Simulation summary

TiVO4 [I-4m2] / DFT (PBEsol) / total magnetic moment: 0.99 μB per formula unit
FeNi₇ [Fm-3m] / DFT (r2SCAN) / total spin moment per formula unit: 7.98 μB
CoAsTe [P2₁3] / DFT (r2SCAN) / total spin moment: 0.00 μB/formula unit
BaSrRu₂Te₂O₁₂ [C2] / mBEEF (remark: another spin order may be lower) / magnetic moment: 4.00 μB per formula unit
Te3Se [P3m1] / r²SCAN+rVV10 / total magnetic moment per formula unit: 0.00 μB
SrPa₄O₁₀ [I4/mmm] / DFT (r2SCAN) / net magnetic moment: 2.00 μB per formula unit
PdNi6Co2In3 [P3m1] / DFT (PBEsol) (remark: another spin order may be lower) / net magnetic moment: 3.01 μB/formula unit
Pt₄NiCu₅ [P4/mmm] / OFR2 / magnetic moment: 0.50 μB per formula unit
L21 Ni₂MnIn / PBE0 / net magnetic moment: 6.0 μB/formula unit
Y2WRuB4 [Pmn21] / DFT (PBE) / M_tot per f.u.: 0.00 μB
Sm₃Mg₂Al [P-3m1] / DFT (r2SCAN) (remark: 4f moments left out) / total magnetic moment per formula unit: 0.00 μB
RbMnBi [P4/nmm] / WC (remark: not the ground state) / total magnetic moment: 4.44 μB per formula unit